Calculated properties

cubic PbTiO3 (110) on cubic SiC2N4 (110) / r2SCAN+rVV10 / minimum interfacial distance: 1.59 Å / interfacial dipole: -0.82 eV